formula & symmetry & system & theory & magnetization M [μB per atom] & measured \\
\hline
Ti3CoS6 & R3 & R3 order with 50% unlike pairs & r2SCAN meta-GGA & 0.19 & Ti3CoS6 (phase not stated): saturation moment per atom = 0.05 μB (saturation moment, per intercalated metal atom) \\